Calculated properties

With r²SCAN, we obtain for La₂Pt₆Ga (space group No. 12) a dNN(Pt–Ga) of 2.52 Å and a dNN(La–Pt) of 2.99 Å. Calculations on Ti4Ni3Rh2 (space group C2/m) with r²SCAN yield a dNN(Ti–Ni) of 2.44 Å and a dNN(Ti–Rh) of 2.55 Å. Calculations on SrCuSn₆ (space group No. 123) with r²SCAN yield a dNN(Cu–Sn) of 2.84 Å, a shortest Sn–Sn distance of 3.08 Å and a dNN(Sr–Sn) of 3.65 Å. Calculations on GeCl3F (space group Cmc21) with r²SCAN+rVV10 yield a dNN(Ge–F) of 1.71 Å and a dNN(Ge–Cl) of 2.10 Å. Calculations on Sc₂Mg₂PtCuZn₂ (space group No. 115) with r²SCAN yield a dNN(Mg–Cu) of 2.79 Å, a dNN(Mg–Zn) of 2.79 Å, a dNN(Sc–Pt) of 2.79 Å and a dNN(Sc–Zn) of 2.79 Å. Calculations on CaZrAl₄ (space group No. 216) with r²SCAN yield a shortest Al–Al distance of 2.71 Å, a dNN(Zr–Al) of 3.19 Å and a dNN(Ca–Al) of 3.20 Å. With r²SCAN+U, we obtain for KNiPuF₆ (space group No. 149) a dNN(Ni–F) of 2.02 Å, a dNN(Pu–F) of 2.29 Å and a dNN(K–F) of 2.68 Å. With r²SCAN, we obtain for Hf₂BiAs (space group No. 160) a dNN(Hf–As) of 2.64 Å and a dNN(Hf–Bi) of 3.00 Å. Calculations on Ce(SH)₂Cl (space group No. 11) with r²SCAN yield a dNN(H–S) of 1.34 Å and a dNN(Ce–Cl) of 2.97 Å. With r²SCAN+rVV10, we obtain for KTlHgS₂ (space group No. 13) a dNN(Hg–S) of 2.35 Å, a dNN(Tl–S) of 2.81 Å and a dNN(K–S) of 3.23 Å. With r²SCAN+U, we obtain for Na2CePuBr8 (space group P2/m) a dNN(Pu–Br) of 2.83 Å, a dNN(Ce–Br) of 2.87 Å and a dNN(Na–Br) of 2.94 Å. Calculations on Y₄Co₁₆B₃C (space group No. 187) with r²SCAN yield a dNN(Co–C) of 1.98 Å, a dNN(Co–B) of 2.01 Å, a shortest Co–Co distance of 2.40 Å and a dNN(Y–Co) of 2.86 Å. Calculations on Mg₄In₃Sn₂ (space group No. 2) with r²SCAN yield a dNN(Mg–Sn) of 3.07 Å and a dNN(Mg–In) of 3.12 Å. With r²SCAN+U, we obtain for TlAg₂CuF₆ (space group No. 2) a dNN(Cu–F) of 1.86 Å, a dNN(Tl–F) of 2.15 Å and a dNN(Ag–F) of 2.28 Å. With r²SCAN+U+rVV10, we obtain for Rb₂CuVCl₆ (space group No. 164) a dNN(V–Cl) of 2.41 Å, a dNN(Cu–Cl) of 2.49 Å and a dNN(Rb–Cl) of 3.48 Å. Calculations on Mg2Rh4Pt2B (space group I4/mmm) with r²SCAN yield a dNN(Rh–B) of 2.05 Å, a dNN(Pt–B) of 2.07 Å and a dNN(Mg–Pt) of 2.81 Å. With r²SCAN+U+rVV10, we obtain for CsK₂CrCl₈ (space group No. 10) a dNN(Cr–Cl) of 2.32 Å, a shortest Cl–Cl distance of 2.61 Å, a dNN(K–Cl) of 3.10 Å and a dNN(Cs–Cl) of 3.58 Å. With r²SCAN, we obtain for YAgAu2Al2 (space group P-3m1) a dNN(Au–Al) of 2.57 Å, a dNN(Ag–Al) of 2.81 Å and a dNN(Y–Au) of 3.12 Å. With r²SCAN, we obtain for Sc₄NiZn₂Ga (space group No. 166) a dNN(Sc–Ni) of 2.73 Å, a dNN(Sc–Zn) of 2.78 Å and a dNN(Sc–Ga) of 2.88 Å. With r²SCAN, we obtain for ZrAgAu₆ (space group No. 12) a shortest Au–Au distance of 2.89 Å, a dNN(Zr–Au) of 2.91 Å and a dNN(Ag–Au) of 2.92 Å. Calculations on La₂PdPt₃Sb₄ (space group No. 115) with r²SCAN yield a dNN(Pt–Sb) of 2.61 Å, a dNN(Pd–Sb) of 2.70 Å and a dNN(La–Pd) of 3.43 Å. Calculations on TlHgSnBr5 (space group C2/c) with r²SCAN+rVV10 yield a dNN(Hg–Br) of 2.63 Å, a dNN(Sn–Br) of 2.87 Å and a dNN(Tl–Br) of 3.20 Å. Calculations on Co₄PdSe₈ (space group No. 216) with r²SCAN yield a dNN(Co–Se) of 2.34 Å and a dNN(Pd–Se) of 2.41 Å. With r²SCAN+rVV10, we obtain for BaYAlS₄ (space group No. 11) a dNN(Al–S) of 2.20 Å, a dNN(Y–S) of 2.73 Å and a dNN(Ba–S) of 3.00 Å.